Within PBE, manganese arsenide (Mn2As) (P4/nmm) (no spin) (remark: doubtful: it includes the strain energy of another functional's geometry) is found to have a total energy relative to the ferromagnetically initialized calculation of 198.4 meV per Mn atom.